Crystal; Space group; System; Functional; Remark; Result
InBr3; R-3; interstitial Cu; r²SCAN+rVV10 with HSE06 band edges; further charges may be stable; "transition level ε(1+/2+) measured from the VBM 0.90 eV; transition level ε(1+/2+) measured down from the CBM 2.90 eV"
scheelite-type DyNbO4; -; interstitial Dy; HSE06 hybrid DFT; 4f levels left out; "transition level ε(2+/3+) measured from the VBM 3.34 eV; transition level ε(2+/3+) measured down from the CBM 2.11 eV; transition level ε(1+/2+) measured from the VBM 3.71 eV; transition level ε(1+/2+) measured down from the CBM 1.74 eV"
Ga2Te3; Cc, No. 9; Te monovacancy, on the 4a site, fractional coordinates 0.13, 0.42, 0.36; DD-RSH-CAM; further charges may be stable; "transition level ε(2-/0) measured from the VBM 1.10 eV; transition level ε(2-/0) measured down from the CBM 0.39 eV"
Rh2O3(II)-type In2O3; -; C on the O site, 8d site (0.15, 0.39, 0.4); HSE06 hybrid DFT; further charges may be stable; "transition level ε(0/1+) measured from the VBM 2.46 eV; donor ionization energy (0/1+) 0.01 eV"
Rb2CuTaSe4; Fddd; Mg on Cu's site; HSE06 hybrid DFT; -; "transition level ε(0/1+) measured from the VBM 2.11 eV; donor ionization energy (0/1+) 0.80 eV; acceptor ionization energy (1-/0) 2.57 eV; transition level ε(1-/0) measured down from the CBM 0.34 eV"
Ra2B5O9I; Pnn2, No. 34; H interstitial defect; r²SCAN with HSE06 band edges; -; "transition level ε(1-/1+) measured from the VBM 3.14 eV; transition level ε(1-/1+) measured down from the CBM 2.21 eV"
GaAl3P4; P-43m; P on Ga's site; HSE06 hybrid DFT; -; "transition level ε(1+/2+) measured from the VBM 1.25 eV; transition level ε(1+/2+) measured down from the CBM 1.07 eV; transition level ε(0/1+) measured from the VBM 1.60 eV; donor ionization energy (0/1+) 0.71 eV; acceptor ionization energy (1-/0) 2.11 eV; transition level ε(1-/0) measured down from the CBM 0.20 eV"
Li4Ta3NbO12; R3; Ti on Nb's site; HSE06 hybrid DFT; -; "transition level ε(2+/3+) measured from the VBM 1.27 eV; transition level ε(2+/3+) measured down from the CBM 3.91 eV"
HfS3; Cmcm, No. 63; Hf monovacancy; HSE06 hybrid DFT; further charges may be stable; "transition level ε(1+/2+) measured from the VBM 0.17 eV; transition level ε(1+/2+) measured down from the CBM 1.62 eV; transition level ε(1-/1+) measured from the VBM 0.80 eV; transition level ε(1-/1+) measured down from the CBM 0.99 eV; transition level ε(2-/1-) measured from the VBM 1.38 eV; transition level ε(2-/1-) measured down from the CBM 0.41 eV"
chalcopyrite CuGaTe2; -; H interstitial defect; HSE06 hybrid DFT; -; "transition level ε(1-/1+) measured from the VBM 0.58 eV; transition level ε(1-/1+) measured down from the CBM 0.81 eV"
HgBeSe2; Pna21; Al on Be's site; r²SCAN with HSE06 band edges; -; "transition level ε(0/1+) measured from the VBM 1.91 eV; donor ionization energy (0/1+) 0.01 eV"
Y2ScN3; P-3m1, No. 164; interstitial Y; r²SCAN with HSE06 band edges; further charges may be stable; "transition level ε(2+/3+) measured from the VBM 0.98 eV; transition level ε(2+/3+) measured down from the CBM 0.01 eV; transition level ε(1+/2+) measured from the VBM 0.99 eV; transition level ε(1+/2+) measured down from the CBM 0.00 eV; transition level ε(0/1+) measured from the VBM 0.99 eV; donor ionization energy (0/1+) 0.00 eV"
K3(CO3)F; R-3c, No. 167; H interstitial defect; HSE06 hybrid DFT; -; "transition level ε(1-/1+) measured from the VBM 3.35 eV; transition level ε(1-/1+) measured down from the CBM 2.52 eV"
half-Heusler NbRuSb; -; Sb monovacancy; DD-RSH-CAM; further charges may be stable; "transition level ε(0/1+) measured from the VBM 0.55 eV; donor ionization energy (0/1+) 0.28 eV; acceptor ionization energy (1-/0) 0.66 eV; transition level ε(1-/0) measured down from the CBM 0.16 eV"
Cu2In2TeS3; C2; Mg on In's site; r²SCAN with HSE06 band edges; -; "acceptor ionization energy (1-/0) 0.04 eV; transition level ε(1-/0) measured down from the CBM 1.00 eV"
Y2ZnS4; Pnma; Al on Zn's site; HSE06 hybrid DFT; -; "transition level ε(0/1+) measured from the VBM 3.33 eV; donor ionization energy (0/1+) 0.06 eV"